ordered AlSb0.5P0.5 [I-42d] by r²SCAN → heat of formation -0.47 eV/atom